crystal & symmetry & functional & result \\
\hline
Be2SiO4 & R-3 & DFT-r2SCAN & volume of the unit cell (hexagonal axes, 126 atoms) 1113 Å³ \\
Cs2H2SSe & Pm & DFT-r2SCAN & volume of the unit cell (Z = 1) 197.0 Å³ \\
Rh2NiZn4 & I4/mmm & optB86b-vdW & volume of the unit cell 201.0 Å³; number of formula units Z 2; volume per atom 14.35 Å³ \\
Au3Sn3Bi & R-3 & DFT-r2SCAN & volume of the unit cell (hexagonal axes) 1109 Å³; number of formula units Z 6 \\
LuYO3 & P63/mmc & DFT-r2SCAN & volume of the unit cell 146.3 Å³; number of atoms in the cell 10 \\
Ru2Nb3HfN6 & P3m1 & r²SCAN+SOC & volume of the unit cell (12 atoms) 130.6 Å³ \\
IrCo2 & Cmcm & DFT-r2SCAN & volume of the unit cell (12 atoms) 147.6 Å³ \\
Y2ZnSnGe & Pmmn & DFT-r2SCAN & volume of the unit cell 243.9 Å³; number of atoms in the cell 10 \\